Calculations on LiGa2NbO6 [C2/c] with DFT-r2SCAN yield an electrons per atom (filled shells, Ga 4s) of 0.5, a band centre from the valence band top (filled shells, Ga 4s) of -5.59 eV, an electrons per atom (filled shells, Ga 4p) of 0.7, a band centre from the valence band top (filled shells, Ga 4p) of -3.40 eV, an electrons per atom (filled shells, Nb 4d) of 2.5 and a band centre from the valence band top (filled shells, Nb 4d) of -3.49 eV. With r²SCAN+rVV10, we obtain for Be₄MgS₃Se₂ [#5] a density of 3.10 g/cm³, an energy above competing phases of 68 meV/atom and a cohesive energy of 4.36 eV/atom. Calculations on LaO₈Rh₄ [#166] with DFT-r2SCAN yield a plasma frequency of 0.64 eV, a rms Fermi velocity of 1.54 ×10⁵ m/s, a resistivity times mean free path of 203 ×10⁻¹⁶ Ω m², a lowest plasma frequency of 0.08 eV, a highest plasma frequency of 0.78 eV and a resistivity times mean free path along best axis of 137 ×10⁻¹⁶ Ω m². Calculations on NiP [#63] with DFT-r2SCAN yield a density of 6.057 g/cm³, a mean distance to the nearest neighbour of 2.317 Å, a lattice constant a of 3.416 Å, a lattice constant b of 5.914 Å, a lattice constant c of 4.867 Å and a mean distance from the Ni site to its 6 nearest neighbours of 2.317 Å. With DFT-HSE06, we obtain for C₄H₆N₇NaO₂ [#14] a calculated least direct gap of 5.15 eV and a calculated band gap with spin-orbit coupling of 5.03 eV. Calculations on B₂BaCrO₆ [#2] with r²SCAN+U yield an energy above hull of 86 meV/atom and a density of 4.32 g/cm³. Calculations on SiSn₂Ti₆ [#189] with DFT-r2SCAN yield a wavelength (dip in reflectance) of 600 nm and a reflectance (dip in reflectance) of 43 %. With DFT-r2SCAN, we obtain for GaLi₃O₅Si [#33] a powder d of 0.28 pm/V, a largest d with pump and harmonic polarised alike of 0.60 pm/V and a Miller ratio of 0.051 pm/V. Calculations on MnTe₂ [#64] with DFT (LDA) yield an energy of formation of -0.11 eV/atom. As measured, MnTe2 (Pa-3) has a formation enthalpy of -125.6 kJ/mol. Calculations on EuMoO₆Ra₂ [#225] with DFT-r2SCAN (remark: One compound that might be among its lowest competing phases, Ra3Eu4O9 (structure by analogy, space group R3, with 16 atoms in its primitive cell), went uncalculated, so the energy above the hull may be too low) yield an energy above hull of 0.0 meV/atom. With r²SCAN+rVV10 with HSE06 band edges, we obtain for Te vacancy in Mg3Te2Se [Cc] (site 4a at 0.39 0.25 0.64) (remark: further charges may be stable) a zero phonon line (electron capture at charge +1) of 1.64 eV, a relaxation energy (electron capture at charge +1) of 0.91 eV, a mean phonon energy (electron capture at charge +1) of 18 meV, a lower bound on the Huang Rhys factor (electron capture at charge +1) of 51.0, a classical barrier to nonradiative capture (electron capture at charge +1) of 0.15 eV and an emission peak if radiative (electron capture at charge +1) of 0.73 eV. Calculations on NPtSc₃ [#62] with DFT-r2SCAN yield a field gradient Vzz (N) of -0.16 ×10²¹ V/m², a field gradient's asymmetry (N) of 0.93, a quadrupole coupling size (N) of 0.077 MHz and a highest NQR line (N) of 0.076 MHz.